DFT results

formula & space group & system & functional & result \\
\hline
Tl$_{3}$B$_{3}$S$_{10}$(112) surface & P-1, no. 2 & outermost layer 2 S, subsurface 2 S and S, from the bulk band edges & HSE & surface ionization potential 5.97 eV \\
Cd$_{2}$MgSTe$_{2}$ & P3m1, no. 156 & - & HSE & theoretical minimum direct energy gap 1.323 eV \\